{"compound": "TiFe2Pt", "space_group": "P4/mmm", "system": "(100) surface, ending in TiFe over FePt and, on the other side, ending in FePt over TiFe", "method": "r2SCAN meta-GGA", "mean surface energy [J/m²]": 2.42, "mean tensile surface stress averaged over directions [N/m]": 2.3}